| crystal | symmetry | functional | result |
|---|---|---|---|
| lanthanum manganese iridium germanide (La$_{2}$MnIr$_{4}$Ge$_{3}$) | P-4m2 | r²SCAN | electrons per atom (filled shells, Ir 5d) 8.1; band centre from the Fermi level (filled shells, Ir 5d) -2.97 eV; electrons per atom (filled shells, Ge 4s) 1.4; band centre from the Fermi level (filled shells, Ge 4s) -9.48 eV; electrons per atom (filled shells, Ge 4p) 2.8; band centre from the Fermi level (filled shells, Ge 4p) -3.99 eV |
| SrLaAuTeSe$_{2}$ | Cmcm | r²SCAN+rVV10 | electrons per atom (filled shells, La 5d) 1.9; electrons per atom (filled shells, La 4f) 0.2; band centre from the valence band top (filled shells, La 4f) -1.47 eV; electrons per atom (filled shells, Au 5d) 9.7; band centre from the valence band top (filled shells, Au 5d) -4.08 eV; electrons per atom (filled shells, Te 5s) 1.8 |
| plutonium tin chloride (PuSnCl$_{5}$) | P2$_{1}$/m | r²SCAN+rVV10 | electrons per atom (filled shells, Pu 6d) 1.8; electrons per atom (filled shells, Pu 5f) 5.2; band centre from the valence band top (filled shells, Pu 5f) -0.65 eV; electrons per atom (filled shells, Sn 5s) 1.9; band centre from the valence band top (filled shells, Sn 5s) -5.20 eV; electrons per atom (filled shells, Sn 5p) 1.3 |
| hexagonal BaZrSe3 | P63/mmc | r²SCAN+rVV10 | electrons per atom (filled shells, Ba 5p) 6.0; band centre from the Fermi level (filled shells, Ba 5p) -13.57 eV; electrons per atom (filled shells, Zr 4d) 2.8; electrons per atom (filled shells, Se 4p) 4.8; band centre from the Fermi level (filled shells, Se 4p) -2.44 eV |
| TaNbCS$_{2}$ | P3m1 | r²SCAN+rVV10 | electrons per atom (filled shells, Ta 5d) 3.7; electrons per atom (filled shells, Nb 4d) 4.0; electrons per atom (filled shells, C 2p) 3.3; band centre from the Fermi level (filled shells, C 2p) -4.83 eV; electrons per atom (filled shells, S 3p) 4.4; band centre from the Fermi level (filled shells, S 3p) -3.52 eV |
| intermetallic LaMg$_{2}$InSn | Cmcm | r²SCAN | electrons per atom (filled shells, In 5p) 2.5; band centre from the Fermi level (filled shells, In 5p) -2.01 eV; electrons per atom (filled shells, Sn 5s) 1.5; band centre from the Fermi level (filled shells, Sn 5s) -7.66 eV; electrons per atom (filled shells, Sn 5p) 3.4; band centre from the Fermi level (filled shells, Sn 5p) -2.79 eV |
| iron cobalt nickel nitride (Fe$_{2}$CoNiN) | P4/mmm | r²SCAN | electrons per atom (filled shells, N 2p) 4.4; band centre from the Fermi level (filled shells, N 2p) -7.01 eV |
| strontium nickel silicide (Sr$_{2}$Ni$_{2}$Si) | R-3m | r²SCAN+rVV10 | electrons per atom (filled shells, Ni 3d) 9.0; band centre from the Fermi level (filled shells, Ni 3d) -2.03 eV; electrons per atom (filled shells, Si 3p) 3.5; band centre from the Fermi level (filled shells, Si 3p) -3.51 eV |
| Hf$_{2}$TiNi$_{2}$Pd$_{2}$P$_{4}$ | Pm | r²SCAN | electrons per atom (filled shells, Hf 5d) 3.1; band centre from the Fermi level (filled shells, Hf 5d) -3.64 eV; electrons per atom (filled shells, Ti 3d) 2.9; band centre from the Fermi level (filled shells, Ti 3d) -2.43 eV; electrons per atom (filled shells, Ni 3d) 8.9; band centre from the Fermi level (filled shells, Ni 3d) -2.68 eV |
| intermetallic PtCd$_{2}$Ga | P6$_{3}$/mmc | r²SCAN | electrons per atom (filled shells, Pt 5d) 9.2; band centre from the Fermi level (filled shells, Pt 5d) -3.75 eV; electrons per atom (filled shells, Cd 4d) 10; band centre from the Fermi level (filled shells, Cd 4d) -9.37 eV; electrons per atom (filled shells, Ga 4s) 1.5; band centre from the Fermi level (filled shells, Ga 4s) -6.80 eV |
| Mn$_{2}$CrSe$_{3}$S | Cm | r²SCAN | electrons per atom (filled shells, Mn 3d) 5.3; band centre from the Fermi level (filled shells, Mn 3d) -3.36 eV; electrons per atom (filled shells, Cr 3d) 4.8; band centre from the Fermi level (filled shells, Cr 3d) -2.48 eV; electrons per atom (filled shells, Se 4p) 4.7; band centre from the Fermi level (filled shells, Se 4p) -3.23 eV |
| C6H10N18O2 | P-1 | r²SCAN+rVV10 | electrons per atom (filled shells, N 2p) 3.2; band centre from the valence band top (filled shells, N 2p) -5.19 eV |
| potassium magnesium hydride (K$_{3}$Mg$_{2}$H$_{7}$) | I4/mmm | r²SCAN | electrons per atom (filled shells, K 3p) 6.0; band centre from the valence band top (filled shells, K 3p) -12.87 eV; electrons per atom (filled shells, H 1s) 1.6; band centre from the valence band top (filled shells, H 1s) -1.54 eV |
| magnesium gallium bromide (MgGa$_{2}$Br$_{8}$) | C2/c | r²SCAN+rVV10 | electrons per atom (filled shells, Ga 4s) 1.0; band centre from the valence band top (filled shells, Ga 4s) -7.08 eV; electrons per atom (filled shells, Ga 4p) 1.6; electrons per atom (filled shells, Br 4p) 5.4; band centre from the valence band top (filled shells, Br 4p) -1.51 eV |
| GeNb$_{2}$O$_{6}$ | R3m | r²SCAN | electrons per atom (filled shells, Ge 4s) 1.7; band centre from the valence band top (filled shells, Ge 4s) -4.56 eV; electrons per atom (filled shells, Ge 4p) 1.1; band centre from the valence band top (filled shells, Ge 4p) -2.89 eV; electrons per atom (filled shells, Nb 4d) 2.5; band centre from the valence band top (filled shells, Nb 4d) -4.30 eV |
| barium europium protactinium oxide (Ba$_{3}$EuPa$_{2}$O$_{9}$) | C2 | r²SCAN | electrons per atom (filled shells, Pa 6d) 1.6; band centre from the valence band top (filled shells, Pa 6d) -6.24 eV; electrons per atom (filled shells, Pa 5f) 1.5; band centre from the valence band top (filled shells, Pa 5f) -5.00 eV; electrons per atom (filled shells, O 2p) 4.8; band centre from the valence band top (filled shells, O 2p) -5.22 eV |
| bismuth chromium sulfide (BiCrS$_{2}$) | P2$_{1}$/m | r²SCAN+rVV10 | electrons per atom (filled shells, S 3p) 4.7; band centre from the Fermi level (filled shells, S 3p) -3.70 eV |
| lanthanum iron silicide (LaFe$_{2}$Si) | R-3m | r²SCAN | electrons per atom (filled shells, Si 3p) 3.2; band centre from the Fermi level (filled shells, Si 3p) -3.35 eV |
| intermetallic NiPt$_{9}$In$_{2}$ | P4/mmm | r²SCAN | electrons per atom (filled shells, Ni 3d) 8.6; band centre from the Fermi level (filled shells, Ni 3d) -2.40 eV; electrons per atom (filled shells, Pt 5d) 9.0; band centre from the Fermi level (filled shells, Pt 5d) -3.29 eV; electrons per atom (filled shells, In 5s) 1.1; band centre from the Fermi level (filled shells, In 5s) -6.66 eV |
| La3Co13B2 | P6/mmm | r²SCAN | electrons per atom (filled shells, La 5d) 2.5; band centre from the Fermi level (filled shells, La 5d) -2.94 eV; electrons per atom (filled shells, La 4f) 0.3; band centre from the Fermi level (filled shells, La 4f) -1.93 eV; electrons per atom (filled shells, Co 3d) 7.8; band centre from the Fermi level (filled shells, Co 3d) -2.45 eV |
| SrSnI4 | C2/m | r²SCAN+rVV10 | electrons per atom (filled shells, Sn 5s) 2.0; band centre from the valence band top (filled shells, Sn 5s) -5.27 eV; electrons per atom (filled shells, Sn 5p) 1.7; electrons per atom (filled shells, I 5p) 5.5; band centre from the valence band top (filled shells, I 5p) -1.87 eV |
| Gd(SeO$_{3}$)F | P-1 | r²SCAN | electrons per atom (filled shells, O 2p) 4.9; band centre from the valence band top (filled shells, O 2p) -2.49 eV; electrons per atom (filled shells, F 2p) 5.6; band centre from the valence band top (filled shells, F 2p) -3.41 eV |
| lanthanum selenide (La$_{2}$Se$_{3}$) | Pnma | r²SCAN+rVV10 | electrons per atom (filled shells, La 5d) 1.8; electrons per atom (filled shells, La 4f) 0.2; band centre from the valence band top (filled shells, La 4f) -1.42 eV; electrons per atom (filled shells, Se 4p) 4.6; band centre from the valence band top (filled shells, Se 4p) -2.01 eV |
| hafnium manganese boride (HfMn$_{4}$B$_{2}$) | Cmmm | r²SCAN | electrons per atom (filled shells, Hf 5d) 3.0; band centre from the Fermi level (filled shells, Hf 5d) -3.29 eV; electrons per atom (filled shells, Mn 3d) 5.7; band centre from the Fermi level (filled shells, Mn 3d) -2.86 eV; electrons per atom (filled shells, B 2p) 2.8; band centre from the Fermi level (filled shells, B 2p) -3.81 eV |
| SbAs$_{2}$P | R3m | r²SCAN+rVV10 | electrons per atom (filled shells, Sb 5s) 1.8; band centre from the Fermi level (filled shells, Sb 5s) -9.63 eV; electrons per atom (filled shells, Sb 5p) 2.9; band centre from the Fermi level (filled shells, Sb 5p) -4.48 eV; electrons per atom (filled shells, As 4s) 1.8; band centre from the Fermi level (filled shells, As 4s) -11.28 eV |
| Ni5SnO4(BO3)2 | Pnma | r²SCAN+U | electrons per atom (filled shells, B 2p) 1.0; band centre from the valence band top (filled shells, B 2p) -5.55 eV; electrons per atom (filled shells, O 2p) 5.1; band centre from the valence band top (filled shells, O 2p) -3.69 eV |
| intermetallic Sr$_{3}$Ir$_{3}$Ga$_{8}$ | Immm | r²SCAN | electrons per atom (filled shells, Ir 5d) 8.2; band centre from the Fermi level (filled shells, Ir 5d) -2.57 eV; electrons per atom (filled shells, Ga 4s) 1.2; band centre from the Fermi level (filled shells, Ga 4s) -6.54 eV; electrons per atom (filled shells, Ga 4p) 2.3; band centre from the Fermi level (filled shells, Ga 4p) -3.16 eV |
| SrIrPdGaSn | P4/nmm | r²SCAN | electrons per atom (filled shells, Ir 5d) 8.2; band centre from the Fermi level (filled shells, Ir 5d) -2.30 eV; electrons per atom (filled shells, Pd 4d) 9.4; band centre from the Fermi level (filled shells, Pd 4d) -3.32 eV; electrons per atom (filled shells, Ga 4s) 1.3; band centre from the Fermi level (filled shells, Ga 4s) -6.80 eV |
| intermetallic Ti$_{4}$PdIn$_{5}$ | P4/mmm | r²SCAN | electrons per atom (filled shells, Ti 3d) 2.9; band centre from the Fermi level (filled shells, Ti 3d) -1.21 eV; electrons per atom (filled shells, Pd 4d) 9.4; band centre from the Fermi level (filled shells, Pd 4d) -3.19 eV; electrons per atom (filled shells, In 5s) 1.1; band centre from the Fermi level (filled shells, In 5s) -6.31 eV |
| intermetallic Ba$_{5}$AuZn$_{4}$ | P4/mmm | r²SCAN | electrons per atom (filled shells, Ba 5p) 6.0; band centre from the Fermi level (filled shells, Ba 5p) -14.14 eV; electrons per atom (filled shells, Au 5d) 9.9; band centre from the Fermi level (filled shells, Au 5d) -4.45 eV; electrons per atom (filled shells, Zn 3d) 10; band centre from the Fermi level (filled shells, Zn 3d) -7.21 eV |
| Na2PdIn8 | P4/mmm | r²SCAN | electrons per atom (filled shells, Pd 4d) 9.3; band centre from the Fermi level (filled shells, Pd 4d) -3.55 eV; electrons per atom (filled shells, In 5s) 1.2; band centre from the Fermi level (filled shells, In 5s) -5.18 eV; electrons per atom (filled shells, In 5p) 2.0; band centre from the Fermi level (filled shells, In 5p) -3.08 eV |
| cesium rubidium sodium iodide (CsRb$_{2}$Na$_{3}$I$_{6}$) | C2/m | r²SCAN+rVV10 | electrons per atom (filled shells, Cs 5p) 6.0; band centre from the valence band top (filled shells, Cs 5p) -7.05 eV; electrons per atom (filled shells, Rb 4p) 6.0; band centre from the valence band top (filled shells, Rb 4p) -9.66 eV; electrons per atom (filled shells, I 5p) 5.7; band centre from the valence band top (filled shells, I 5p) -0.69 eV |